crystal; space group; method; ΔE_mix vs. P4/nbm LaIn6 and P4/nbm LaGa6 [meV/atom]
La2In9Ga3; Cm; DFT (PBEsol); 7.063